Computed values

According to r²SCAN, NaCaFeF6 (P3) has a net moment m per formula unit of 0.00 Bohr magnetons.

At the r2SCAN+rVV10 level, KNbB2O6 (Pmn2_1) shows a net moment m per formula unit of 0.00 Bohr magnetons.

According to r2SCAN+rVV10, Gd3AsS2 (P-3m1) has a net moment m per formula unit of 0.00 Bohr magnetons.

At the r2SCAN+U level, La15Ni9O32 (P1) shows a net moment m per formula unit of 5.00 Bohr magnetons.